DFT results

compound & space group & case & method & remark & result \\
\hline
glassy Ge$_{0.27}$Te$_{0.15}$Se$_{0.28}$S$_{0.3}$ & - & - & r²SCAN+rVV10 & a learned potential made the glass & density 3.820 g/cm³; Young's modulus 15.517 GPa; mean coordination 2.540; mean bond length 2.357 Å; formation energy -0.186 eV/atom \\
Sn5SbTe4 & I4/mmm & - & r²SCAN+rVV10 & - & states at the Fermi level 0.24 per eV per atom \\
trigonal Ag1 Al5 & P$\bar{3}$m1, #164 & - & DFT (r2SCAN) & - & lattice constant a 2.859 Å; lattice constant c 13.68 Å; density 4.161 g/cm³; mean distance to the nearest neighbour 2.814 Å \\
orthorhombic Co1 Ga6 Mn1 & Cmmm, #65 & - & DFT (r2SCAN) & - & density 6.95 g/cm³; energy above competing phases 29 meV/atom; cohesive energy 3.27 eV/atom; states at Fermi level 0.15 per eV per atom \\
tetragonal Cu2 Ga1 In1 Se4 & I$\bar{4}$, #82 & - & DFT (r2SCAN) & - & electron effective mass 0.07 electron masses \\
monoclinic Ag1 Co2 F8 Ga1 & C2/m, #12 & - & r²SCAN+U & - & calculated least direct gap 2.28 eV \\
monoclinic Ba2 Ge1 Se4 & P2$_1$/m, #11 & - & r²SCAN + SOC & - & undoped carriers of each sign (900 K) 1.5e+15 per cm³ \\
HfGe & Fm-3m & - & DFT (r2SCAN) & - & electron phonon coupling lambda 0.22; three lowest branches share of lambda 58 %; superconducting temperature 0.00 K; superconducting temperature anisotropic 0.00 K; Sommerfeld coefficient with phonon enhancement 1.2 mJ/(K² mol of formula units); states of both spins at Fermi level 0.22 per eV per atom \\
tetragonal Au3 Er1 Li2 & P4/mmm, #123 & - & DFT (LDA) & not the ground state & calculated band gap 0.00 eV \\
triclinic In4 O12 Sn3 & P1, #1 & substitutional zirconium impurity at the indium site, at (0, 0, 0) on Wyckoff site 1a, growth optimized to form this defect & r²SCAN with HSE06 band edges & further charges may be stable; Its formation energy is below zero at every Fermi level, so either the crystal takes up this defect in bulk, or a competing phase that would limit it isn't listed & formation energy with Fermi level at valence band top (charge +1) -3.21 eV; formation energy with Fermi level at valence band top (charge 0) -0.47 eV \\
monoclinic Br6 Ca1 Cd1 Rb2 & P2$_1$/c, #14 & - & r²SCAN+rVV10 & - & field gradient Vzz (Rb) 1.25 ×10²¹ V/m²; field gradient's asymmetry (Rb) 0.94; quadrupole coupling size (Rb) 4.03 MHz; highest NQR line (Rb) 2.30 MHz; field gradient Vzz (Ca) 0.26 ×10²¹ V/m²; field gradient's asymmetry (Ca) 0.72 \\
tetragonal Ag1 F6 Ni2 & P4$_2$/mnm, #136 & - & r²SCAN+U & has imaginary modes; without LO-TO splitting & highest zone-center phonon 511 cm⁻¹ \\
(110)-oriented tetragonal Ga5 Pt1 Rh4 surface & P4/mmm, #123 & 8.3 Å thin film & hybrid DFT (HSE06) & - & work function 4.74 eV \\
orthorhombic Ca2 Ir1 Sr1 & Cmcm, #63 & - & DFT (r2SCAN) & - & reflectance (450 nm) 46 %; reflectance (550 nm) 50 %; reflectance (633 nm) 52 %; reflectance (650 nm) 52 % \\
tetragonal Ag2 Mg6 Sr1 & P4/mmm, #123 & - & DFT (r2SCAN) & - & colour CIELAB (L*) 92; colour CIELAB (a*) 0.00; colour CIELAB (b*) -2; colour CIELAB (C*) 2 \\
hexagonal Ru(0001) deposited on bcc Mo(111), lattice match 2 & - & - & r²SCAN+rVV10 & - & work of separation 4.85 J/m²; shortest distance across 2.40 Å; contact potential 1.30 eV \\